Compound; Space group; Theory; Remark; Result
AlAsO4 (aluminum orthoarsenate); I41md; PBE; -; net moment 0.00 μB/formula unit
manganosite (manganous oxide); -; r2SCAN+U; -; magnetic moment 0.00 μB per formula unit
HfZn4N4; C2/m; r2SCAN; -; total magnetic moment per formula unit 0.00 μB
TlSe-type GaInTe2; -; optB86b-vdW; -; net magnetic moment 0.00 μB per formula unit
Al4Co4Y3; I-43m; r2SCAN; -; total magnetic moment 0.00 μB per formula unit
PdNi3Sb3; Cmcm; r2SCAN+rVV10; -; net magnetic moment 0.00 μB per formula unit
HgPrCsSe3; Cmcm; HSEsol; 4f moments left out; total magnetic moment 0.00 μB/formula unit
BaYbNi2P2; P-3m1; r2SCAN; -; net moment 0.00 μB/formula unit
U2YTl3Te6; C2/m; r2SCAN+rVV10; -; magnetic moment per formula unit 0.00 μB
OsBa2P2; I4/mmm; rSCAN; -; magnetic moment 0.39 μB/formula unit
Ir2SnTe4; Fd-3m; r2SCAN+rVV10; -; magnetic moment per formula unit 0.00 μB
Sr4Bi2Te; I-42d; r2SCAN+rVV10; -; magnetic moment 0.00 μB per formula unit
TlPdTm4; F-43m; r2SCAN; 4f moments left out; net moment 0.19 μB/formula unit
CoZnSe2; P-4m2; rVV10; -; total magnetic moment per formula unit 0.00 μB
antifluorite CoLi6O4; -; LDA+U; other calculations of this phase find no net moment; magnetic moment 3.00 μB per formula unit
PtVTiSe6; Cm; r2SCAN+D3(BJ); another spin order may be lower; net moment per formula unit 1.04 μB